First-principles data

| crystal | symmetry | theory | unit cell volume [Å³] | number of atoms in the cell | volume per atom [Å³] |
|---|---|---|---|---|---|
| CsCuMnBr6 | No. 1 | r2SCAN+U+rVV10 | 268.7 | 9 | 29.86 |